## Ni2FeS3 (space group P63/mcm)
r2SCAN with the gap of HSE06, with independent particles results
Im(ñ) of the film at 193 nm: 1.06
optical constant n of the film at a wavelength of 193 nm: 2.18

## β-gallium oxide (space group C2/m, monoclinic), O self-interstitial
PBE0 results
(+1/0) CTL above the VBM: 1.84 eV
(0/-2) CTL above the VBM: 3.69 eV

## Ag2B2TeS2Se (space group C2, monoclinic)
LDA+SOC results
calculated bandgap: 1.05 eV

## ICl3 (iodine trichloride) (space group P2_1/c, monoclinic), Cl vacancy, Wyckoff position 4e at (0.29, 0.08, 0.32), chemical potentials fixed by the host's decomposition products
r2SCAN+rVV10 with HSE06 band edges results
E_form (E_F at midgap): 1.06 eV

## HfIn2F6 (space group C2/m, monoclinic)
r2SCAN+rVV10 results
Hf–F nearest-neighbor distance: 1.99 Å
In–F nearest-neighbor distance: 2.50 Å

## Cu3Ti (space group Pm-3m, cubic), fixed TiPd3 cell
DFT-PBEsol results
N(E) within ~0.2 eV of E_F: 1.464 states/eV per atom
mean carrier speed at the Fermi energy: 2.361 10⁵ m/s
electron spin polarization in an energy window around E_F: 36.49 %
largest on-site spin moment: 0.751 Bohr magnetons

## Hf on top of ZnS(110)
DFT-r2SCAN results
interfacial energy γ: -0.71 J m-2

## Cs2PbCuCl5 (space group Cmc21)
r2SCAN+rVV10 results
hull distance: 39 meV atom⁻¹
cohesive energy E_c: 3.36 eV atom⁻¹
density: 4.31 g/cm³
formation energy per atom including spin-orbit coupling: -1.622 eV atom⁻¹